First-principles data

r2SCAN predicts that perovskite SrIrO3 (Pnma) has a B/G of 2.97, a longitudinal acoustic velocity of 5.57 km s⁻¹, a speed of sound (transverse waves) of 2.68 km s⁻¹, an average elastic wave velocity vm of 3.02 km s⁻¹, a T_Debye of 389 K and a κL,min of 1.1 W/m·K. r2SCAN+rVV10 gives CsKYb2P2 (P4mm) a B/G of 2.64, a longitudinal acoustic velocity of 2.77 km s⁻¹, a speed of sound (transverse waves) of 1.39 km s⁻¹, an average elastic wave velocity vm of 1.56 km s⁻¹, a T_Debye of 147 K and a κL,min of 0.31 W/m·K. r2SCAN gives Pt2VGe (Pmma) (remark: metallic, and in good metals electrons carry most of the heat) a B/G of 2.44, a longitudinal acoustic velocity of 4.51 km s⁻¹, a speed of sound (transverse waves) of 2.32 km s⁻¹, an average elastic wave velocity vm of 2.60 km s⁻¹, a T_Debye of 311 K and a κL,min of 0.82 W/m·K. r2SCAN+rVV10 predicts that Ba3In4Bi4 (Immm) (remark: metallic, and in good metals electrons carry most of the heat) has a B/G of 2.99, a longitudinal acoustic velocity of 2.60 km s⁻¹, a speed of sound (transverse waves) of 1.25 km s⁻¹, an average elastic wave velocity vm of 1.41 km s⁻¹, a T_Debye of 128 K and a κL,min of 0.27 W/m·K. r2SCAN+rVV10 gives La3ZnO (Pm-3m) (remark: metallic, and in good metals electrons carry most of the heat) a B/G of 1.91, a longitudinal acoustic velocity of 4.22 km s⁻¹, a speed of sound (transverse waves) of 2.34 km s⁻¹, an average elastic wave velocity vm of 2.61 km s⁻¹, a T_Debye of 266 K and a κL,min of 0.58 W/m·K. r2SCAN gives NbRhPdAu (I-4m2) (remark: metallic, and in good metals electrons carry most of the heat) a B/G of 2.76, a longitudinal acoustic velocity of 5.02 km s⁻¹, a speed of sound (transverse waves) of 2.48 km s⁻¹, an average elastic wave velocity vm of 2.79 km s⁻¹, a T_Debye of 332 K and a κL,min of 0.89 W/m·K. r2SCAN predicts that Zr3Ni2RhGa3 (P-62m) (remark: metallic, and in good metals electrons carry most of the heat) has a B/G of 2.31, a longitudinal acoustic velocity of 5.53 km s⁻¹, a speed of sound (transverse waves) of 2.90 km s⁻¹, an average elastic wave velocity vm of 3.24 km s⁻¹, a T_Debye of 383 K and a κL,min of 0.99 W/m·K. r2SCAN predicts that Ag6MoF12 (R-3) (remark: metallic, and in good metals electrons carry most of the heat) has a B/G of 9.26, a longitudinal acoustic velocity of 2.94 km s⁻¹, a speed of sound (transverse waves) of 0.90 km s⁻¹, an average elastic wave velocity vm of 1.03 km s⁻¹, a T_Debye of 123 K and a κL,min of 0.42 W/m·K. r2SCAN predicts that Ag4ZnGa5 (C2/m) (remark: metallic, and in good metals electrons carry most of the heat) has a B/G of 2.88, a longitudinal acoustic velocity of 3.66 km s⁻¹, a speed of sound (transverse waves) of 1.79 km s⁻¹, an average elastic wave velocity vm of 2.01 km s⁻¹, a T_Debye of 229 K and a κL,min of 0.59 W/m·K. r2SCAN predicts that LiPF6 (R-3) has a B/G of 1.07, a longitudinal acoustic velocity of 4.27 km s⁻¹, a speed of sound (transverse waves) of 2.75 km s⁻¹, an average elastic wave velocity vm of 3.02 km s⁻¹, a T_Debye of 409 K and a κL,min of 1.1 W/m·K. r2SCAN gives La2Rh3PtP4 (P-4m2) (remark: metallic, and in good metals electrons carry most of the heat) a B/G of 2.47, a longitudinal acoustic velocity of 5.28 km s⁻¹, a speed of sound (transverse waves) of 2.71 km s⁻¹, an average elastic wave velocity vm of 3.03 km s⁻¹, a T_Debye of 350 K and a κL,min of 0.89 W/m·K. r2SCAN predicts that Y3IrO7 (P21/m) has a B/G of 1.90, a longitudinal acoustic velocity of 6.27 km s⁻¹, a speed of sound (transverse waves) of 3.49 km s⁻¹, an average elastic wave velocity vm of 3.88 km s⁻¹, a T_Debye of 495 K and a κL,min of 1.4 W/m·K. r2SCAN gives K2NiF4-type Ca2GeO4 (I4/mmm) a B/G of 1.62, a longitudinal acoustic velocity of 8.01 km s⁻¹, a speed of sound (transverse waves) of 4.67 km s⁻¹, an average elastic wave velocity vm of 5.18 km s⁻¹, a T_Debye of 680 K and a κL,min of 1.9 W/m·K. r2SCAN+rVV10 gives C9H12N4O (P21) a B/G of 2.14, a longitudinal acoustic velocity of 3.91 km s⁻¹, a speed of sound (transverse waves) of 2.10 km s⁻¹, an average elastic wave velocity vm of 2.34 km s⁻¹, a T_Debye of 338 K and a κL,min of 1.1 W/m·K. r2SCAN+rVV10 predicts that C18H16N14O2Zn (P-1) has a B/G of 3.05, a longitudinal acoustic velocity of 4.83 km s⁻¹, a speed of sound (transverse waves) of 2.31 km s⁻¹, an average elastic wave velocity vm of 2.59 km s⁻¹, a T_Debye of 369 K and a κL,min of 1.2 W/m·K. r2SCAN predicts that HfFePd6 (P4/mmm) (remark: metallic, and in good metals electrons carry most of the heat) has a B/G of 2.40, a longitudinal acoustic velocity of 4.95 km s⁻¹, a speed of sound (transverse waves) of 2.56 km s⁻¹, an average elastic wave velocity vm of 2.87 km s⁻¹, a T_Debye of 345 K and a κL,min of 0.92 W/m·K. r2SCAN predicts that MnCuZn2 (Fm-3m) (remark: metallic, and in good metals electrons carry most of the heat) has a B/G of 3.05, a longitudinal acoustic velocity of 4.58 km s⁻¹, a speed of sound (transverse waves) of 2.19 km s⁻¹, an average elastic wave velocity vm of 2.46 km s⁻¹, a T_Debye of 309 K and a κL,min of 0.89 W/m·K. r2SCAN gives Na2MgSn (P63/mmc) a B/G of 1.23, a longitudinal acoustic velocity of 4.36 km s⁻¹, a speed of sound (transverse waves) of 2.72 km s⁻¹, an average elastic wave velocity vm of 3.00 km s⁻¹, a T_Debye of 296 K and a κL,min of 0.60 W/m·K. r2SCAN gives Zr2Mn3Fe (C2) (remark: metallic, and in good metals electrons carry most of the heat) a B/G of 1.42, a longitudinal acoustic velocity of 4.95 km s⁻¹, a speed of sound (transverse waves) of 2.98 km s⁻¹, an average elastic wave velocity vm of 3.30 km s⁻¹, a T_Debye of 391 K and a κL,min of 0.96 W/m·K. r2SCAN predicts that Ca2Ni3CuGa4 (P-4m2) (remark: metallic, and in good metals electrons carry most of the heat) has a B/G of 4.36, a longitudinal acoustic velocity of 4.54 km s⁻¹, a speed of sound (transverse waves) of 1.90 km s⁻¹, an average elastic wave velocity vm of 2.15 km s⁻¹, a T_Debye of 251 K and a κL,min of 0.71 W/m·K. r2SCAN gives Sr4Ir2In3 (C2/m) (remark: metallic, and in good metals electrons carry most of the heat) a B/G of 1.90, a longitudinal acoustic velocity of 3.15 km s⁻¹, a speed of sound (transverse waves) of 1.75 km s⁻¹, an average elastic wave velocity vm of 1.95 km s⁻¹, a T_Debye of 188 K and a κL,min of 0.39 W/m·K. r2SCAN gives Mg7Zr (Fm-3m) (remark: metallic, and in good metals electrons carry most of the heat) a B/G of 2.43, a longitudinal acoustic velocity of 5.47 km s⁻¹, a speed of sound (transverse waves) of 2.82 km s⁻¹, an average elastic wave velocity vm of 3.16 km s⁻¹, a T_Debye of 333 K and a κL,min of 0.77 W/m·K. r2SCAN gives LaFeC2 (Cc) (remark: metallic, and in good metals electrons carry most of the heat) a B/G of 1.65, a longitudinal acoustic velocity of 6.17 km s⁻¹, a speed of sound (transverse waves) of 3.57 km s⁻¹, an average elastic wave velocity vm of 3.96 km s⁻¹, a T_Debye of 490 K and a κL,min of 1.3 W/m·K. r2SCAN gives Rh3CuZn4 (I4/mmm) (remark: metallic, and in good metals electrons carry most of the heat) a B/G of 2.46, a longitudinal acoustic velocity of 5.24 km s⁻¹, a speed of sound (transverse waves) of 2.69 km s⁻¹, an average elastic wave velocity vm of 3.01 km s⁻¹, a T_Debye of 381 K and a κL,min of 1.1 W/m·K.